r2SCAN+rVV10 run on Fm-3m LaH2(111) on Fm-3m SrF2(111) finished: closest atomic contact across the interface = 2.52 Å, interfacial dipole = 0.742 eV
r2SCAN+rVV10 run on WS2 (0001) covered by Si2N2O (100) finished: closest atomic contact across the interface = 2.78 Å
r2SCAN+rVV10 run on ZnSnF6 (01-12) covered by monoclinic MoTe2 (001) finished: closest atomic contact across the interface = 2.90 Å, interfacial dipole = -1.17 eV
r2SCAN+rVV10 run on PbClF (001) covered by Cu3TaSe4 (100) finished: closest atomic contact across the interface = 2.36 Å